Formula  Space group  Method  Remark  Result
Al6P5Sb  Pmm2  PET-MAD-S 1.6 (machine-learned potential)  -  conventional cell volume 261.7 Å³; number of atoms in the cell 12
LaHfPd2  P4/mmm  BEEF-vdW  -  conventional cell volume (4 atoms) 87.02 Å³
WMoN  I41md  PBEsol  -  conventional cell volume (Z = 4) 142.2 Å³
WSi  P4/nmm  PET-OMAD-S (machine-learned potential)  -  conventional cell volume 55.62 Å³; number of formula units Z 2
α-zirconium  -  PBEsol  -  conventional cell volume (2 atoms) 44.95 Å³
Li7TaO6  R3  r2SCAN  -  conventional cell volume (hexagonal axes, 42 atoms) 383.9 Å³
TiSi  P4/mmm  r2SCAN  -  conventional cell volume 28.65 Å³; number of atoms in the cell 2
K6B2AsP3  P1  MACE-MPA-0 (machine-learned potential)  -  conventional cell volume 354.8 Å³; number of formula units Z 1; volume per atom 29.57 Å³
SnGe2C2  Imm2  PBEsol  -  conventional cell volume 318.1 Å³; number of formula units Z 4; volume per atom 15.90 Å³
TlCoCrO6  P312  SOGGA  -  conventional cell volume (Z = 1) 96.50 Å³
NiVF6  R-3  r2SCAN  not the ground state  conventional cell volume (hexagonal axes, Z = 3) 282.2 Å³; volume per atom 11.76 Å³
Cs2Rb  Fmmm  PBEsol  -  conventional cell volume (12 atoms) 1201 Å³; volume per atom 100.1 Å³
SrCu2Sb2  P4/nmm  r2SCAN  -  conventional cell volume 224.3 Å³; number of formula units Z 2
fluorite-type lanthanum dihydride  -  rVV10  -  conventional cell volume (12 atoms) 184.0 Å³
Cs3Li3Sb2  R-3m  r2SCAN  -  conventional cell volume (hexagonal axes) 961.7 Å³; number of formula units Z 3
V2O3F  Cmcm  r²SCAN+U  -  conventional cell volume (24 atoms) 259.4 Å³
Zr2PdAl2  P4/mbm  SevenNet-l3i5 (machine-learned potential)  -  conventional cell volume (10 atoms) 189.4 Å³; volume per atom 18.94 Å³
Y2CoPt3Ga4  P-4m2  r2SCAN  -  conventional cell volume (Z = 1) 179.0 Å³
Mg2PtBi  P4/mmm  r2SCAN  -  conventional cell volume (4 atoms) 84.12 Å³
Rb2SiAs2  Ibam  HSEsol  -  conventional cell volume (Z = 4) 629.0 Å³
MoCoGaC  P-3m1  HISS  -  conventional cell volume 90.60 Å³; number of atoms in the cell 8; volume per atom 11.32 Å³
Nb4Mo3Pt  Pmmm  MACE-MPA-0 (machine-learned potential)  -  conventional cell volume 135.1 Å³; number of formula units Z 1
ZrSiBr  P4/nmm  optB86b-vdW  -  conventional cell volume (6 atoms) 124.9 Å³
K2CuV2O8  P4bm  r²SCAN+U  -  conventional cell volume (Z = 2) 414.7 Å³
ordered Sn0.375Si0.625  R3m  GFN1-xTB (tight binding)  -  conventional cell volume (hexagonal axes, 24 atoms) 618.5 Å³
Zn2ZrON2  P6_3mc  r2SCAN  -  conventional cell volume (Z = 6) 469.4 Å³
YbPtIn  P-62m  r2SCAN  -  conventional cell volume 194.5 Å³; number of atoms in the cell 9
Zr3Ni2PtAl3  P-62m  r2SCAN  -  conventional cell volume (9 atoms) 148.7 Å³
InAlMgO4  Cm  SevenNet-0 (machine-learned potential)  -  conventional cell volume (Z = 2) 161.7 Å³
Ca2BiF  P2_1/c  r²SCAN+rVV10  -  conventional cell volume (Z = 4) 415.0 Å³; volume per atom 25.94 Å³
VIrRh  P6_3/mmc  mBEEF  -  conventional cell volume 80.21 Å³; number of formula units Z 2
Al3PAs2  P6_3mc  GFN1-xTB (tight binding)  -  conventional cell volume 258.0 Å³; number of formula units Z 2; volume per atom 21.50 Å³